## MgHgO2 (space group R-3m, #166), temperature: 300
self-consistent phonons (a learned potential corrected by r2SCAN, on DFT's structure as the potential relaxed it when warm) results
vibrational free energy at 300 K by SCPH in a potential corrected to r2SCAN: 25.4 meV per atom
vibrational entropy at 300 K by SCPH in a potential corrected to r2SCAN: 90.4 J/(mol K)
temperature from which it is stable by SCPH in a potential corrected to r2SCAN: 0.0 K
anharmonicity σ, without zero-point motion, at 300 K by SCPH in a potential corrected to r2SCAN: 0.20

## Ca3Ga3TaSi2O14 (space group P321), temperature: 300
self-consistent phonons (a learned potential corrected by r2SCAN, on DFT's structure as the potential relaxed it when warm) results
vibrational free energy at 300 K by SCPH in a potential corrected to r2SCAN: 48.9 meV per atom
vibrational entropy at 300 K by SCPH in a potential corrected to r2SCAN: 426 J/(mol K)
temperature from which it is stable by SCPH in a potential corrected to r2SCAN: 0.0 K
anharmonicity σ, without zero-point motion, at 300 K by SCPH in a potential corrected to r2SCAN: 0.20

## HgGaGeSi4As3 (space group P1, #1), temperature: 300
self-consistent phonons (a learned potential corrected by r2SCAN+rVV10, on DFT's structure as the potential relaxed it when warm) results
vibrational free energy at 300 K by SCPH in a potential corrected to r2SCAN: -4.7 meV per atom
vibrational entropy at 300 K by SCPH in a potential corrected to r2SCAN: 296 J/(mol K)
temperature from which it is stable by SCPH in a potential corrected to r2SCAN: 0.0 K
anharmonicity σ, without zero-point motion, at 300 K by SCPH in a potential corrected to r2SCAN: 0.18